Mg2ZnGa5 (Pbam) / r2SCAN meta-GGA / states at the Fermi level per eV per atom of its element (Zn 3d) 0.011 / states at the Fermi level per eV per atom of its element (Ga 4s) 0.12 / states at the Fermi level per eV per atom of its element (Ga 4p) 0.31
monoclinic CuHf<sub>2</sub>F<sub>11</sub> (C2/c) / r2SCAN meta-GGA / mean Bader charge (Cu) 1.83 e / mean Bader charge (Hf) 2.94 e / mean Bader charge (F) -0.70 e
rhombohedral K<sub>3</sub>Cu<sub>3</sub>As<sub>2</sub> (R-3m) / GGA-PBEsol / energy of formation -0.27 eV/atom
monoclinic CaScCF (P2<sub>1</sub>/m) / r2SCAN meta-GGA / net moment 0.00 μB/atom
orthorhombic ErBiW<sub>2</sub>O<sub>9</sub> (Pnma) / HSE06, corrected for spin-orbit coupling (remark: 4f levels left out) / calculated band gap 4.17 eV
monoclinic Bi(NO<sub>3</sub>)(SeO<sub>3</sub>) (C2/c) / r2SCAN+rVV10 / mean electron mass 4.30 m_e
monoclinic Ag<sub>2</sub>CuNiO<sub>4</sub> (P2/m) / r2SCAN+U / nearest neighbours (Ni–O) 1.97 Å / nearest neighbours (Cu–O) 1.99 Å / nearest neighbours (Ag–O) 2.06 Å
orthorhombic TaNi<sub>3</sub> (Pmmn) / r2SCAN meta-GGA / energy of formation -0.34 eV/atom